{"compound": "Y[B(OH)4](SO4)·2H2O", "space_group": "P-1", "method": "r²SCAN+rVV10", "4d-projected electron count per Y site in the occupied bands": 1.1, "mean energy of the filled yttrium 4d states measured from the valence band edge [eV]": -3.55, "1s-projected electron count per H site in the occupied bands": 0.4, "mean energy of the filled hydrogen 1s states measured from the valence band edge [eV]": -6.45, "2p-projected electron count per B site in the occupied bands": 1.1, "mean energy of the filled boron 2p states measured from the valence band edge [eV]": -5.09}
{"compound": "rhombohedral Au2AgY4", "space_group": "No. 166", "method": "r²SCAN", "4d-projected electron count per Y site in the occupied bands": 2.1, "band center ε_4d − E_F of occupied Y states [eV]": -2.04, "4d-projected electron count per Ag site in the occupied bands": 9.7, "band center ε_4d − E_F of occupied Ag states [eV]": -5.33, "5d-projected electron count per Au site in the occupied bands": 9.5, "band center ε_5d − E_F of occupied Au states [eV]": -5.22}
{"compound": "trigonal Au6GeBi2", "space_group": "No. 164", "method": "r²SCAN", "6s-projected electron count per Bi site in the occupied bands": 2.0, "band center ε_6s − E_F of occupied Bi states [eV]": -11.15, "6p-projected electron count per Bi site in the occupied bands": 3.1, "band center ε_6p − E_F of occupied Bi states [eV]": -3.71}
{"compound": "monoclinic magnesium sesquicarbide (Mg2C3)", "space_group": "No. 12", "method": "r²SCAN", "2p-projected electron count per C site in the occupied bands": 3.7, "mean energy of the filled carbon 2p states measured from the valence band edge [eV]": -4.59}
{"compound": "hexagonal Mn6ZrGe6", "space_group": "No. 191", "method": "r²SCAN", "4d-projected electron count per Zr site in the occupied bands": 3.2, "band center ε_4d − E_F of occupied Zr states [eV]": -2.69, "3d-projected electron count per Mn site in the occupied bands": 5.9, "band center ε_3d − E_F of occupied Mn states [eV]": -2.27, "4s-projected electron count per Ge site in the occupied bands": 1.4, "band center ε_4s − E_F of occupied Ge states [eV]": -9.20}
{"compound": "hexagonal InZnCe", "space_group": "No. 194", "method": "r²SCAN", "5s-projected electron count per In site in the occupied bands": 1.3, "band center ε_5s − E_F of occupied In states [eV]": -5.57, "5p-projected electron count per In site in the occupied bands": 2.7, "band center ε_5p − E_F of occupied In states [eV]": -1.64}
{"compound": "orthorhombic In2Ag3Ba3", "space_group": "No. 63", "method": "r²SCAN", "5p-projected electron count per Ba site in the occupied bands": 6.0, "band center ε_5p − E_F of occupied Ba states [eV]": -14.17, "4d-projected electron count per Ag site in the occupied bands": 9.9, "band center ε_4d − E_F of occupied Ag states [eV]": -4.82, "5s-projected electron count per In site in the occupied bands": 1.6, "band center ε_5s − E_F of occupied In states [eV]": -5.26}
{"compound": "monoclinic AlFrS3", "space_group": "No. 14", "method": "r²SCAN+rVV10", "3p-projected electron count per Al site in the occupied bands": 1.6, "3p-projected electron count per S site in the occupied bands": 4.7, "mean energy of the filled sulfur 3p states measured from the valence band edge [eV]": -2.45}
{"compound": "rhombohedral PdNi2Co", "space_group": "No. 160", "method": "r²SCAN", "3d-projected electron count per Co site in the occupied bands": 7.7, "band center ε_3d − E_F of occupied Co states [eV]": -3.05, "3d-projected electron count per Ni site in the occupied bands": 8.8, "band center ε_3d − E_F of occupied Ni states [eV]": -2.21, "4d-projected electron count per Pd site in the occupied bands": 9.3, "band center ε_4d − E_F of occupied Pd states [eV]": -3.37}
{"compound": "triclinic AgMnI4O12", "space_group": "No. 2", "method": "r²SCAN+rVV10", "2p-projected electron count per O site in the occupied bands": 4.8, "mean energy of the filled oxygen 2p states measured from the valence band edge [eV]": -3.57}
{"compound": "cubic ordered Ga0.875Al0.125As", "space_group": "No. 216", "method": "r²SCAN", "4s-projected electron count per Ga site in the occupied bands": 1.1, "mean energy of the filled gallium 4s states measured from the valence band edge [eV]": -6.93, "4p-projected electron count per Ga site in the occupied bands": 1.8, "3p-projected electron count per Al site in the occupied bands": 1.7, "4s-projected electron count per As site in the occupied bands": 1.4, "mean energy of the filled arsenic 4s states measured from the valence band edge [eV]": -10.97}
{"compound": "orthorhombic RhCoZr2", "space_group": "No. 31", "method": "r²SCAN", "4d-projected electron count per Zr site in the occupied bands": 3.0, "band center ε_4d − E_F of occupied Zr states [eV]": -2.36, "3d-projected electron count per Co site in the occupied bands": 7.9, "band center ε_3d − E_F of occupied Co states [eV]": -1.79, "4d-projected electron count per Rh site in the occupied bands": 8.3, "band center ε_4d − E_F of occupied Rh states [eV]": -3.12}
{"compound": "Mg2PdAl6", "space_group": "P-3m1", "method": "r²SCAN", "4d-projected electron count per Pd site in the occupied bands": 9.4, "band center ε_4d − E_F of occupied Pd states [eV]": -4.27, "3p-projected electron count per Al site in the occupied bands": 2.4, "band center ε_3p − E_F of occupied Al states [eV]": -3.79}
{"compound": "triclinic Sn2CrO5", "space_group": "No. 2", "method": "r²SCAN+U", "3d-projected electron count per Cr site in the occupied bands": 4.3, "band center ε_3d − E_F of occupied Cr states [eV]": -2.46, "5s-projected electron count per Sn site in the occupied bands": 0.7, "band center ε_5s − E_F of occupied Sn states [eV]": -9.35, "5p-projected electron count per Sn site in the occupied bands": 0.9, "band center ε_5p − E_F of occupied Sn states [eV]": -6.95}
{"compound": "orthorhombic AlBiAg2Se4", "space_group": "No. 31", "method": "r²SCAN+rVV10", "4d-projected electron count per Ag site in the occupied bands": 9.9, "mean energy of the filled silver 4d states measured from the valence band edge [eV]": -3.16, "6s-projected electron count per Bi site in the occupied bands": 1.9, "mean energy of the filled bismuth 6s states measured from the valence band edge [eV]": -10.72, "6p-projected electron count per Bi site in the occupied bands": 2.3, "3p-projected electron count per Al site in the occupied bands": 1.7}
{"compound": "ZrTaSb", "space_group": "I4/mmm", "method": "r²SCAN", "4d-projected electron count per Zr site in the occupied bands": 3.3, "band center ε_4d − E_F of occupied Zr states [eV]": -2.30, "5d-projected electron count per Ta site in the occupied bands": 4.1, "band center ε_5d − E_F of occupied Ta states [eV]": -2.29, "5s-projected electron count per Sb site in the occupied bands": 1.4, "band center ε_5s − E_F of occupied Sb states [eV]": -10.82}
{"compound": "tetragonal GaInAu2La", "space_group": "No. 129", "method": "r²SCAN", "5d-projected electron count per La site in the occupied bands": 2.1, "band center ε_5d − E_F of occupied La states [eV]": -2.21, "4f-projected electron count per La site in the occupied bands": 0.1, "band center ε_4f − E_F of occupied La states [eV]": -1.67, "5d-projected electron count per Au site in the occupied bands": 9.5, "band center ε_5d − E_F of occupied Au states [eV]": -4.99}
{"compound": "tetragonal C4H20FO4P", "space_group": "No. 88", "method": "r²SCAN+rVV10", "2p-projected electron count per C site in the occupied bands": 3.5, "mean energy of the filled carbon 2p states measured from the valence band edge [eV]": -3.39, "1s-projected electron count per H site in the occupied bands": 0.6, "mean energy of the filled hydrogen 1s states measured from the valence band edge [eV]": -5.08, "3p-projected electron count per P site in the occupied bands": 2.5, "mean energy of the filled phosphorus 3p states measured from the valence band edge [eV]": -5.26}
{"compound": "triclinic Ga2HgSe3S", "space_group": "No. 1", "method": "r²SCAN+rVV10", "5d-projected electron count per Hg site in the occupied bands": 9.9, "mean energy of the filled mercury 5d states measured from the valence band edge [eV]": -6.29, "4s-projected electron count per Ga site in the occupied bands": 1.0, "mean energy of the filled gallium 4s states measured from the valence band edge [eV]": -7.18, "4p-projected electron count per Ga site in the occupied bands": 1.7, "4p-projected electron count per Se site in the occupied bands": 4.5}
{"compound": "Cu5SnAs", "space_group": "P4/mmm", "method": "r²SCAN", "4s-projected electron count per As site in the occupied bands": 1.7, "band center ε_4s − E_F of occupied As states [eV]": -12.18, "4p-projected electron count per As site in the occupied bands": 4.3, "band center ε_4p − E_F of occupied As states [eV]": -4.52}
{"compound": "Cs3Zn2PaO6", "space_group": "P-3m1", "method": "r²SCAN", "5p-projected electron count per Cs site in the occupied bands": 5.9, "mean energy of the filled cesium 5p states measured from the valence band edge [eV]": -7.89, "3d-projected electron count per Zn site in the occupied bands": 9.9, "mean energy of the filled zinc 3d states measured from the valence band edge [eV]": -5.30, "6d-projected electron count per Pa site in the occupied bands": 1.7, "mean energy of the filled protactinium 6d states measured from the valence band edge [eV]": -2.90}
{"compound": "rhombohedral Ti5C4O", "space_group": "No. 166", "method": "r²SCAN", "3d-projected electron count per Ti site in the occupied bands": 2.7, "band center ε_3d − E_F of occupied Ti states [eV]": -3.69, "2p-projected electron count per C site in the occupied bands": 3.4, "band center ε_2p − E_F of occupied C states [eV]": -3.64, "2p-projected electron count per O site in the occupied bands": 5.0, "band center ε_2p − E_F of occupied O states [eV]": -6.94}
{"compound": "Co3B", "space_group": "I-4", "method": "r²SCAN", "3d-projected electron count per Co site in the occupied bands": 7.7, "band center ε_3d − E_F of occupied Co states [eV]": -2.89, "2p-projected electron count per B site in the occupied bands": 2.9, "band center ε_2p − E_F of occupied B states [eV]": -4.86}
{"compound": "orthorhombic AlRh6Ti5", "space_group": "No. 71", "method": "r²SCAN", "3d-projected electron count per Ti site in the occupied bands": 2.7, "band center ε_3d − E_F of occupied Ti states [eV]": -2.46, "4d-projected electron count per Rh site in the occupied bands": 8.3, "band center ε_4d − E_F of occupied Rh states [eV]": -3.29, "3p-projected electron count per Al site in the occupied bands": 2.3, "band center ε_3p − E_F of occupied Al states [eV]": -3.79}
{"compound": "orthorhombic Ga4Ni5La2", "space_group": "No. 69", "method": "r²SCAN", "5d-projected electron count per La site in the occupied bands": 2.2, "band center ε_5d − E_F of occupied La states [eV]": -2.71, "4f-projected electron count per La site in the occupied bands": 0.2, "band center ε_4f − E_F of occupied La states [eV]": -1.84, "3d-projected electron count per Ni site in the occupied bands": 8.9, "band center ε_3d − E_F of occupied Ni states [eV]": -2.02}
{"compound": "Dy2Te5O13", "space_group": "P-1", "method": "r²SCAN+rVV10", "5d-projected electron count per Dy site in the occupied bands": 1.2, "mean energy of the filled dysprosium 5d states measured from the valence band edge [eV]": -3.34, "5s-projected electron count per Te site in the occupied bands": 1.4, "mean energy of the filled tellurium 5s states measured from the valence band edge [eV]": -8.04, "5p-projected electron count per Te site in the occupied bands": 1.9, "mean energy of the filled tellurium 5p states measured from the valence band edge [eV]": -4.25}
{"compound": "orthorhombic InRh2P", "space_group": "No. 59", "method": "r²SCAN", "3p-projected electron count per P site in the occupied bands": 3.2, "band center ε_3p − E_F of occupied P states [eV]": -5.73}
{"compound": "orthorhombic Ru5Zr2Si3", "space_group": "No. 36", "method": "r²SCAN", "4d-projected electron count per Zr site in the occupied bands": 3.0, "band center ε_4d − E_F of occupied Zr states [eV]": -2.55, "4d-projected electron count per Ru site in the occupied bands": 7.4, "band center ε_4d − E_F of occupied Ru states [eV]": -2.59, "3p-projected electron count per Si site in the occupied bands": 2.7, "band center ε_3p − E_F of occupied Si states [eV]": -3.95}
{"compound": "monoclinic MoIrO6", "space_group": "No. 14", "method": "r²SCAN", "5d-projected electron count per Ir site in the occupied bands": 6.0, "band center ε_5d − E_F of occupied Ir states [eV]": -5.64, "4d-projected electron count per Mo site in the occupied bands": 3.4, "band center ε_4d − E_F of occupied Mo states [eV]": -5.13, "2p-projected electron count per O site in the occupied bands": 4.7, "band center ε_2p − E_F of occupied O states [eV]": -3.72}
{"compound": "monoclinic chromium tantalate (CrTaO4)", "space_group": "No. 13", "method": "r²SCAN+U", "3d-projected electron count per Cr site in the occupied bands": 4.0, "mean energy of the filled chromium 3d states measured from the valence band edge [eV]": -2.25, "5d-projected electron count per Ta site in the occupied bands": 2.3, "mean energy of the filled tantalum 5d states measured from the valence band edge [eV]": -4.70, "2p-projected electron count per O site in the occupied bands": 4.9, "mean energy of the filled oxygen 2p states measured from the valence band edge [eV]": -3.47}
{"compound": "YCo4Ge", "space_group": "Cmmm", "method": "r²SCAN", "4p-projected electron count per Ge site in the occupied bands": 3.3, "band center ε_4p − E_F of occupied Ge states [eV]": -3.87}
{"compound": "YNiGa2", "space_group": "Cmmm", "method": "r²SCAN", "4p-projected electron count per Ga site in the occupied bands": 2.4, "band center ε_4p − E_F of occupied Ga states [eV]": -2.83}